1. V4P3 (Cmcm): r2SCAN meta-GGA total magnetic moment 0.00 μB per formula unit
2. PdNi7 (Pmmm): DFT-LDA (remark: another spin order may be lower) total magnetic moment 4.65 μB per formula unit
3. 1T-chromium diselenide: HSE06 hybrid DFT total magnetic moment 2.38 μB per formula unit
4. YFe3Ni2 (P6/mmm): PBEsol+SOC total magnetic moment 7.20 μB per formula unit
5. Co4PdPt2Mn2 (C2/m): DFT (PBEsol) (remark: another spin order may be lower) total magnetic moment 13.99 μB per formula unit
6. La2Zn5Al (Cmcm): r2SCAN meta-GGA total magnetic moment 0.00 μB per formula unit
7. Sc2MoN (P4/mmm): r2SCAN meta-GGA total magnetic moment 0.00 μB per formula unit
8. Sc2Hf5Ti2N10 (Cmcm): r2SCAN meta-GGA total magnetic moment 0.00 μB per formula unit
9. MgFeO2 (R-3m): r2SCAN meta-GGA (remark: another spin order may be lower) total magnetic moment 4.0 μB per formula unit
10. Mo2Ir3Co3 (Pm): r2SCAN meta-GGA (remark: other calculations of this phase find no net moment) total magnetic moment 3.44 μB per formula unit
11. Au9Cd2 (P-1): r2SCAN meta-GGA total magnetic moment 0.00 μB per formula unit
12. WICl2 (Amm2): HSE06+D3 total magnetic moment 0.00 μB per formula unit